Computed values

LDA gives TlLi2PBr6 [R-3, No. 148] a unit-cell volume (hexagonal axes, Z = 3) of 812.6 Å³ and a volume per atom of 27.09 Å³.

r2SCAN gives Ba2AuSb [Fm-3m] a unit cell volume (16 atoms) of 564.6 Å³ and a volume per atom of 35.29 Å³.

r2SCAN predicts that Sr2LiNaH6 [P21/c, No. 14] has a unit cell volume of 268.8 Å³ and a number of formula units Z of 2.

HSE06 predicts that Sb2Si3O9 [P63/m, No. 176] has a cell volume of 398.7 Å³ and a number of formula units Z of 2.

PBEsol predicts that Zn5Ca [P6/mmm, No. 191] has a volume of the conventional unit cell (Z = 1) of 100.9 Å³.

MACE-MPA-0 (machine-learned potential) gives Al2GaN3 [P3m1, No. 156] a cell volume V of 65.97 Å³ and a number of atoms in the cell of 6.

vdW-DF2 predicts that Heusler SnPd2Sc [Fm-3m, No. 225] has a unit cell volume of 314.5 Å³ and a number of formula units Z of 4.

r²SCAN+rVV10 gives RuOCl2·2H2O [C2/m, No. 12] a cell volume V (20 atoms) of 238.6 Å³ and a volume per atom of 11.93 Å³.

PBEsol predicts that Zn4Pt5Fe [P4/mmm, No. 123] has a volume of the unit cell of 138.7 Å³ and a number of formula units Z of 1.

r2SCAN gives Sc2TiNbGe2 [P-4m2] a volume of the unit cell (Z = 1) of 112.4 Å³ and a volume per atom of 18.73 Å³.

HSE06 gives Ta7ZrC4 [Pm, No. 6] a cell volume V (12 atoms) of 168.9 Å³.

vdW-DF2 gives PdSe [P63/mmc] a cell volume V (Z = 2) of 85.55 Å³.

r²SCAN+rVV10 gives CdZnGe2P3As [P1, No. 1] a volume of the unit cell (8 atoms) of 172.6 Å³.

r²SCAN+rVV10 predicts that Ir3Rh3Pr2B4 [P6/mmm, No. 191] has a volume of the unit cell (Z = 1) of 163.2 Å³.

r2SCAN predicts that Cu2SrO2 [I41/amd, No. 141] has a cell volume (Z = 4) of 291.9 Å³.

r2SCAN predicts that HfTaC2 [P-6m2, No. 187] has a unit cell volume of 149.5 Å³ and a number of atoms in the cell of 12.